First-principles data

PdAu2Ge4 (#10)
functional: DFT-r2SCAN
resistivity times mean free path along worst axis: 22.9 ×10⁻¹⁶ Ω m²

LiAc(SO4)2 (P-3m1)
functional: r2SCAN shifted to the HSE06 gap
refractive index at 589 nm (across c): 1.66
refractive index at 589 nm (along c): 1.65

ZnS2 (#205), H_i
functional: the study of a defect in DD-RSH-CAM (with r2SCAN's lattice and size correction)
defect's donor level by DD-RSH-CAM, below the conduction-band bottom: 1.96 eV
defect's acceptor level by DD-RSH-CAM, above the valence-band top: 0.88 eV
defect's deepest level by DD-RSH-CAM, from the nearer band edge: 0.88 eV
formation energy of interstitial H⁺ at the valence-band top, from H2 gas, by DD-RSH-CAM: 0.93 eV

Sc4GaCSb (#63)
functional: DFT-r2SCAN
electrons per atom (filled shells, C 2p): 3.5
band centre from the Fermi level (filled shells, C 2p): -2.94 eV
electrons per atom (filled shells, Sb 5s): 1.6
band centre from the Fermi level (filled shells, Sb 5s): -10.06 eV
electrons per atom (filled shells, Sb 5p): 4.0
band centre from the Fermi level (filled shells, Sb 5p): -3.27 eV

Pr4Mg7Ge6 (#12)
functional: DFT-r2SCAN
bulk modulus: 63 GPa

ilmenite-type NiMnO3, (0001) face, top layer Ni, then 3 O
functional: r2SCAN+U
tensile surface stress averaged over directions: -0.9 N/m

LiMn2O4 (#12)
functional: r2SCAN+U
effective density of valence states at 300 K: 1.8e+20 per cm³
distance to the next valence band of its spin: 1.62 eV
distance to the valence top of the other spin: 0.09 eV

ZrAu3Al2 (#194)
functional: DFT-r2SCAN
shear modulus: 41.6 GPa
Young's modulus: 114 GPa
Poisson ratio: 0.37
density: 11.6 g/cm³
hydrostatic bulk modulus: 139 GPa
universal anisotropy index: 0.16

Ba2ScIrO6 (#225), 600 K
functional: DFT-r2SCAN
cubic forces at classical thermal displacements percent of harmonic: 20
four phonon percent of heat carrying phonons scattering: 12
tunnelling percent of conductivity: 7

MnPdNi6 (#187)
functional: PBEsol+DMFT
calculated band gap: 0.00 eV

EuAg2GeSi (I4mm)
functional: PBEsol+SOC
calculated band gap: 0.00 eV

film of ZrN(100) on ScAlN2(010) [wurtzite (10-10)]
functional: r2SCAN+rVV10
remark: this method failed a lab check: work of separation
work of separation: 1.65 J/m²

YZrNi2P2 (#194)
functional: DFT-r2SCAN
field gradient Vzz (Y): -0.04 ×10²¹ V/m²
field gradient's asymmetry (Y): 0.00
field gradient Vzz (Zr): 3.26 ×10²¹ V/m²
field gradient's asymmetry (Zr): 0.00
quadrupole coupling size (Zr): 13.9 MHz
highest NQR line (Zr): 4.16 MHz

Sr2Cu2US5 (#12)
functional: r2SCAN shifted to the HSE06 gap
calculated onset above band gap: 0.14 eV
onset of direct absorption at 10 per μm: 2.67 eV
direct absorption at 589 nm: 7.9 per μm
efficiency of an ideal solar cell 0.5 μm thick by direct absorption: 24.2 %

Na4MgF6 (#167)
functional: DFT-HSE06
calculated least direct gap: 8.62 eV
calculated band gap with spin-orbit coupling: 8.50 eV

SrYInCl6 (#163)
functional: r2SCAN+rVV10
mean electron effective mass: 1.70 electron masses